DFT results

DFT-r2SCAN run on LiYPt2Ga2 in P-3m1 finished: orbital-resolved DOS at EF for Y 4d (eV⁻¹ per Y atom) = 0.55, orbital-resolved DOS at EF for Pt 5d (eV⁻¹ per Pt atom) = 0.24, orbital-resolved DOS at EF for Ga 4s (eV⁻¹ per Ga atom) = 0.050, orbital-resolved DOS at EF for Ga 4p (eV⁻¹ per Ga atom) = 0.53
DFT-r2SCAN run on TaFe2Pd9 in P4/mmm finished: orbital-resolved DOS at EF for Ta 5d (eV⁻¹ per Ta atom) = 0.21, orbital-resolved DOS at EF for Fe 3d (eV⁻¹ per Fe atom) = 0.31, orbital-resolved DOS at EF for Pd 4d (eV⁻¹ per Pd atom) = 0.19
DFT-r2SCAN run on V2Ga3Al4 in C2/m finished: orbital-resolved DOS at EF for V 3d (eV⁻¹ per V atom) = 0.97, orbital-resolved DOS at EF for Ga 4s (eV⁻¹ per Ga atom) = 0.027, orbital-resolved DOS at EF for Ga 4p (eV⁻¹ per Ga atom) = 0.14, orbital-resolved DOS at EF for Al 3p (eV⁻¹ per Al atom) = 0.11
DFT-r2SCAN run on ScCu2Au8 in C2/m finished: orbital-resolved DOS at EF for Sc 3d (eV⁻¹ per Sc atom) = 0.63, orbital-resolved DOS at EF for Cu 3d (eV⁻¹ per Cu atom) = 0.099, orbital-resolved DOS at EF for Au 5d (eV⁻¹ per Au atom) = 0.066